Calculated properties

With r²SCAN, we obtain for Ba2Ir3CuSn4 (space group P-4m2) a density of 9.82 g/cc.

With r²SCAN+rVV10, we obtain for InY6As2Se3 (space group C2/m) (remark: metallic, and in good metals electrons carry most of the heat) a B/G ratio of 1.62, a longitudinal sound velocity vL of 4.89 km/s, a S-wave velocity VS of 2.84 km/s, a mean acoustic wave velocity of 3.15 km/s, a TD of 321 K and a κ_min of 0.69 W/mK.